Simulation summary

| formula | space group | method | result | measured |
|---|---|---|---|---|
| Pd$_5$TeSe$_8$ | Cm, no. 8 | r2SCAN | energy above hull 103 meV/atom; cohesive energy 3.30 eV/atom; states at Fermi level 0.47 per eV per atom; unenhanced Sommerfeld coefficient 15.5 mJ/(mol K²); density 6.97 g/cm³; formation energy with spin-orbit coupling -0.232 eV/atom | - |
| GaCu$_3$Sc$_2$ | R$\bar{3}$m, no. 166 | r2SCAN | energy above hull 31 meV/atom; cohesive energy 4.13 eV/atom; states at Fermi level 0.57 per eV per atom; unenhanced Sommerfeld coefficient 8.04 mJ/(mol K²); density 6.35 g/cm³ | - |
| In$_4$FeY | Cmcm, no. 63 | r2SCAN | energy above hull 147 meV/atom; cohesive energy 3.27 eV/atom; states at Fermi level 0.49 per eV per atom; unenhanced Sommerfeld coefficient 7.02 mJ/(mol K²); density 7.39 g/cm³ | - |
| CaSi2 | P4332 | r2SCAN | energy above hull 51 meV/atom; cohesive energy 4.19 eV/atom; states at Fermi level 0.26 per eV per atom; unenhanced Sommerfeld coefficient 1.83 mJ/(mol K²); density 2.49 g/cm³ | CaSi2 (C12, R-3m): density = 2.5 g/cm³ |